Calculated properties

Within r²SCAN, Mg2Cu2Au3 (#65) is found to have a volume of the unit cell of 223.2 Å³ and a number of formula units Z of 2. Within r²SCAN, BaPt2Sn (#194) is found to have a volume of the unit cell (8 atoms) of 207.1 Å³ and a volume per atom of 25.89 Å³. Li5VSi2O8 (#5) was studied in PBE+U, where its volume of the unit cell equals 349.4 Å³ and its number of atoms in the cell equals 32. MgYPt2 (#225) was studied in HISS, where its volume of the unit cell (Z = 4) equals 299.6 Å³. Within GGA-PBE, Sm2Cr17C3 (#166) is found to have a volume of the unit cell (hexagonal axes) of 838.9 Å³, a number of formula units Z of 3 and a volume per atom of 12.71 Å³. Within r2SCAN+U, Ra2MnUO6 (#225) is found to have a volume of the unit cell of 632.8 Å³, a number of formula units Z of 4 and a volume per atom of 15.82 Å³. Within r²SCAN, KMnSe2 (#122) is found to have a volume of the unit cell of 448.0 Å³ and a number of formula units Z of 4. Within r²SCAN, SrAlO2F (#62) is found to have a volume of the unit cell of 836.4 Å³, a number of formula units Z of 12 and a volume per atom of 13.94 Å³. Zr2V3Ir (#166) was studied in r²SCAN, where its volume of the unit cell (hexagonal axes, 18 atoms) equals 297.2 Å³. Within MACE-MPA-0 (machine-learned potential), BCT-ZnO is found to have a volume of the unit cell (Z = 4) of 104.3 Å³. Within BEEF-vdW, Ca3ZnSn2 (#123) is found to have a volume of the unit cell of 168.6 Å³ and a number of formula units Z of 1. Within r²SCAN, wurtzite-stannite Cu2CdGeS4 (#31) is found to have a volume of the unit cell of 316.6 Å³, a number of atoms in the cell of 16 and a volume per atom of 19.79 Å³. Within SevenNet-0 (machine-learned potential), BaCaPt3Cu (#160) is found to have a volume of the unit cell (hexagonal axes, Z = 3) of 361.1 Å³ and a volume per atom of 20.06 Å³. WSnS4 (Imma) was studied in r²SCAN, where its volume of the unit cell equals 549.6 Å³ and its number of atoms in the cell equals 24. Within HSEsol, HfRuCoAl (F-43m) is found to have a volume of the unit cell of 222.5 Å³ and a number of atoms in the cell of 16. B5P2AsSb2 (P1) was studied in HSE, where its volume of the unit cell equals 142.1 Å³ and its number of atoms in the cell equals 10. Within HSE, CsYCdI6 (#149) is found to have a volume of the unit cell of 460.8 Å³ and a number of formula units Z of 1. Within r²SCAN, CrRh (#123) is found to have a volume of the unit cell (2 atoms) of 25.20 Å³ and a volume per atom of 12.60 Å³. penroseite (NiSe2) was studied in PET-OMat (a learned potential that was trained on PBE), at its own relaxed structure and not DFT's, where its volume of the unit cell (Z = 4) equals 210.2 Å³ and its volume per atom equals 17.52 Å³. Within GGA-PBEsol, LaCrSe3 (R-3) is found to have a volume of the unit cell (hexagonal axes) of 667.6 Å³ and a number of formula units Z of 6. Within r2SCAN+D3(BJ)-ATM, RhPt3 (#221) is found to have a volume of the unit cell (Z = 1) of 59.24 Å³. Within r²SCAN, Li5BrCl4 (R-3m) is found to have a volume of the unit cell (hexagonal axes, 30 atoms) of 524.4 Å³. Within r2SCAN+D3(BJ)-ATM+SOC, BaSrZnGe (Amm2) is found to have a volume of the unit cell (Z = 2) of 254.8 Å³. Within r²SCAN, ScTiNi4 (#216) is found to have a volume of the unit cell of 307.4 Å³ and a number of formula units Z of 4. PbSiGe2 (#156) was studied in GGA-PBE, where its volume of the unit cell (4 atoms) equals 108.2 Å³ and its volume per atom equals 27.05 Å³. Within r²SCAN, Zr6Os2Ir (#139) is found to have a volume of the unit cell (Z = 2) of 345.8 Å³ and a volume per atom of 19.21 Å³. Within r²SCAN, LaFe3 (Cmcm) is found to have a volume of the unit cell of 289.6 Å³ and a number of formula units Z of 4. Eu3Sb2As2 (#43) was studied in PBE+U, where its volume of the unit cell equals 1747 Å³, its number of formula units Z equals 8 and its volume per atom equals 31.19 Å³. Within r²SCAN, Pb6SSe4Te (P3m1) is found to have a volume of the unit cell (12 atoms) of 358.2 Å³. KBa2ReO6 (#14) was studied in r²SCAN, where its volume of the unit cell (Z = 2) equals 326.2 Å³. Within CHGNet 0.3.0 (machine-learned potential), dhcp Al is found to have a volume of the unit cell of 66.34 Å³, a number of atoms in the cell of 4 and a volume per atom of 16.59 Å³. Within PET-OMat-S (machine-learned potential), PtSeTe (#156) is found to have a volume of the unit cell (3 atoms) of 70.68 Å³.